First-principles data

1. Cu2TlBSe4 (Ama2): DFT (r2SCAN) formation energy per atom -0.2 eV atom⁻¹
2. triclinic Co10 O27 Sr12 (P1), gap: own, wavelength: 365, period: 100, width: 30, height: 150: Meep, on r2SCAN+U WGP ER (λ = 365 nm) 5.9 dB, TM transmittance of the wire-grid polarizer at 365 nm 83 %
3. orthorhombic P2 Ru2 Th1 (Pnma): DFT (r2SCAN) average volume per atom 16 Å³/atom
4. hexagonal Au3 C6 Cs2 N6 Na1 (P63/mmc): r2SCAN shifted to the HSE06 gap long-wavelength refractive index 1.84, high-frequency dielectric constant ε_∞ 3.38, index of refraction at 589 nm 1.93, long-wavelength refractive-index anisotropy 0.220, birefringence Δn at 589 nm 0.169, Abbe value 11
5. scheelite-type LiBiF4, Bi–Li exchange defect, charge: 0: DFT (r2SCAN) energy required to interchange two atoms on nearby lattice sites 1.86 eV
6. tetragonal Ag2 Au1 Si1 Te4 (I-42m): r2SCAN+rVV10 V_zz at the Ag nucleus -3.11 ×10²¹ V/m², EFG asymmetry parameter η at the Ag site 0.00, V_zz at the Si nucleus -0.05 ×10²¹ V/m², EFG asymmetry parameter η at the Si site 0.00, V_zz at the Te nucleus 36.5 ×10²¹ V/m², EFG asymmetry parameter η at the Te site 0.33
7. rhombohedral Ba1 Cu1 Ir1 Rh1 (R3m): DFT (r2SCAN) saturation magnetisation μ_0M_s 0.12 T, P(E_F) -51 %
8. orthorhombic In9 Pd4 Tb11 (Cmmm): DFT (r2SCAN) n(Tb 5d) per atom summed over filled states 2.1, E_F-referenced center of mass of the occupied Tb 5d partial DOS -2.15 eV, n(Pd 4d) per atom summed over filled states 9.2, E_F-referenced center of mass of the occupied Pd 4d partial DOS -3.68 eV, n(In 5s) per atom summed over filled states 1.1, E_F-referenced center of mass of the occupied In 5s partial DOS -5.80 eV